Calculated properties

1. Ga2PtRh (No. 123): r²SCAN Rh 4d PDOS per atom integrated over occupied states 8.4, E_F-referenced center of mass of the occupied Rh 4d partial DOS -3.02 eV, Pt 5d PDOS per atom integrated over occupied states 9.0, E_F-referenced center of mass of the occupied Pt 5d partial DOS -4.29 eV, Ga 4s PDOS per atom integrated over occupied states 1.0, E_F-referenced center of mass of the occupied Ga 4s partial DOS -8.12 eV
2. NbTiNaSe4 (No. 8): r²SCAN Ti 3d PDOS per atom integrated over occupied states 2.7, E_F-referenced center of mass of the occupied Ti 3d partial DOS -2.62 eV, Nb 4d PDOS per atom integrated over occupied states 4.0, Se 4p PDOS per atom integrated over occupied states 4.6, E_F-referenced center of mass of the occupied Se 4p partial DOS -3.28 eV
3. V2FeAg3O8 (No. 15): r²SCAN+U O 2p PDOS per atom integrated over occupied states 4.9, occupied O 2p band center relative to the valence band maximum -3.37 eV
4. SnP3O9 (No. 188): r²SCAN Sn 5s PDOS per atom integrated over occupied states 1.2, occupied Sn 5s band center relative to the valence band maximum -5.68 eV, Sn 5p PDOS per atom integrated over occupied states 0.9, occupied Sn 5p band center relative to the valence band maximum -8.04 eV, P 3p PDOS per atom integrated over occupied states 1.0, occupied P 3p band center relative to the valence band maximum -8.25 eV
5. Zr6Al7 (R-3m): r²SCAN Zr 4d PDOS per atom integrated over occupied states 3.1, E_F-referenced center of mass of the occupied Zr 4d partial DOS -1.48 eV, Al 3p PDOS per atom integrated over occupied states 2.3, E_F-referenced center of mass of the occupied Al 3p partial DOS -3.23 eV
6. InAgY6 (No. 139): r²SCAN In 5p PDOS per atom integrated over occupied states 2.7, E_F-referenced center of mass of the occupied In 5p partial DOS -1.63 eV
7. C9H14N2O2 (No. 4): r²SCAN+rVV10 C 2p PDOS per atom integrated over occupied states 2.7, occupied C 2p band center relative to the valence band maximum -4.94 eV, H 1s PDOS per atom integrated over occupied states 0.7, occupied H 1s band center relative to the valence band maximum -5.10 eV, O 2p PDOS per atom integrated over occupied states 4.7, occupied O 2p band center relative to the valence band maximum -2.80 eV
8. Au3Cu2Ta (No. 123): r²SCAN Ta 5d PDOS per atom integrated over occupied states 4.1, E_F-referenced center of mass of the occupied Ta 5d partial DOS -2.55 eV, Cu 3d PDOS per atom integrated over occupied states 9.8, E_F-referenced center of mass of the occupied Cu 3d partial DOS -2.56 eV, Au 5d PDOS per atom integrated over occupied states 9.7, E_F-referenced center of mass of the occupied Au 5d partial DOS -5.14 eV
9. Al2AuCu8 (No. 12): r²SCAN Cu 3d PDOS per atom integrated over occupied states 9.8, E_F-referenced center of mass of the occupied Cu 3d partial DOS -3.28 eV, Au 5d PDOS per atom integrated over occupied states 9.7, E_F-referenced center of mass of the occupied Au 5d partial DOS -5.19 eV, Al 3p PDOS per atom integrated over occupied states 2.7, E_F-referenced center of mass of the occupied Al 3p partial DOS -4.27 eV
10. Au2CuAl (I-4m2): r²SCAN Au 5d PDOS per atom integrated over occupied states 9.7, E_F-referenced center of mass of the occupied Au 5d partial DOS -5.39 eV, Cu 3d PDOS per atom integrated over occupied states 9.8, E_F-referenced center of mass of the occupied Cu 3d partial DOS -2.81 eV, Al 3p PDOS per atom integrated over occupied states 2.5, E_F-referenced center of mass of the occupied Al 3p partial DOS -4.51 eV
11. Zr4AlSi (P4/mcc): r²SCAN Zr 4d PDOS per atom integrated over occupied states 3.1, E_F-referenced center of mass of the occupied Zr 4d partial DOS -1.18 eV, Al 3p PDOS per atom integrated over occupied states 2.4, E_F-referenced center of mass of the occupied Al 3p partial DOS -1.93 eV, Si 3p PDOS per atom integrated over occupied states 3.0, E_F-referenced center of mass of the occupied Si 3p partial DOS -2.73 eV
12. Fe7Ge4 (No. 63): r²SCAN Fe 3d PDOS per atom integrated over occupied states 6.8, E_F-referenced center of mass of the occupied Fe 3d partial DOS -2.87 eV, Ge 4s PDOS per atom integrated over occupied states 1.5, E_F-referenced center of mass of the occupied Ge 4s partial DOS -9.81 eV, Ge 4p PDOS per atom integrated over occupied states 3.2, E_F-referenced center of mass of the occupied Ge 4p partial DOS -4.39 eV
13. ScOsGe (P-62m): r²SCAN Sc 3d PDOS per atom integrated over occupied states 1.9, E_F-referenced center of mass of the occupied Sc 3d partial DOS -2.60 eV, Os 5d PDOS per atom integrated over occupied states 7.2, E_F-referenced center of mass of the occupied Os 5d partial DOS -2.81 eV, Ge 4s PDOS per atom integrated over occupied states 1.3, E_F-referenced center of mass of the occupied Ge 4s partial DOS -9.82 eV
14. NiY6Te2 (No. 189): r²SCAN+rVV10 Y 4d PDOS per atom integrated over occupied states 2.2, E_F-referenced center of mass of the occupied Y 4d partial DOS -1.64 eV, Ni 3d PDOS per atom integrated over occupied states 8.8, E_F-referenced center of mass of the occupied Ni 3d partial DOS -2.06 eV, Te 5s PDOS per atom integrated over occupied states 1.6, E_F-referenced center of mass of the occupied Te 5s partial DOS -12.59 eV
15. AgIr3Y4 (No. 123): r²SCAN Y 4d PDOS per atom integrated over occupied states 2.1, E_F-referenced center of mass of the occupied Y 4d partial DOS -2.72 eV, Ir 5d PDOS per atom integrated over occupied states 8.1, E_F-referenced center of mass of the occupied Ir 5d partial DOS -2.52 eV, Ag 4d PDOS per atom integrated over occupied states 9.7, E_F-referenced center of mass of the occupied Ag 4d partial DOS -5.63 eV
16. ordered Zr2In0.5Ga0.5 (No. 124): r²SCAN Ga 4s PDOS per atom integrated over occupied states 1.1, E_F-referenced center of mass of the occupied Ga 4s partial DOS -6.31 eV, Ga 4p PDOS per atom integrated over occupied states 2.5, E_F-referenced center of mass of the occupied Ga 4p partial DOS -1.95 eV